DFT results

BaAu4Al4 (space group #87) was studied in r2SCAN, where its CIE L* equals 81, its a* (CIELAB colour) equals 2, its b* equals 0.00 and its CIELAB chroma equals 2.
Ca2ScS3 (space group #164) was studied in r2SCAN, where its CIE L* equals 31, its a* (CIELAB colour) equals 25, its b* equals -16 and its CIELAB chroma equals 30.
Within r2SCAN+rVV10, Ba2SbS3 (space group #71) is found to have a CIE L* of 56, an a* (CIELAB colour) of 3, a b* of 10 and a CIELAB chroma of 10.
Within r2SCAN, Pd4Pt4Cu (space group #139) is found to have a CIE L* of 88, an a* (CIELAB colour) of 0.00, a b* of 4 and a CIELAB chroma of 4.
Mg3Pt2Zn2 (space group #12) was studied in r2SCAN, where its CIE L* equals 88, its a* (CIELAB colour) equals -6, its b* equals 43 and its CIELAB chroma equals 43.
Within r2SCAN, Y6C3TeS2 (space group C2/m) is found to have a CIE L* of 64, an a* (CIELAB colour) of -2, a b* of 4 and a CIELAB chroma of 5.
Within r2SCAN, LaAu2ZnSi (space group #119) is found to have a CIE L* of 82, an a* (CIELAB colour) of -3, a b* of 7 and a CIELAB chroma of 8.
Ho3Ir2Ge3 (space group #63) was studied in r2SCAN, where its CIE L* equals 70, its a* (CIELAB colour) equals 6, its b* equals -1 and its CIELAB chroma equals 6.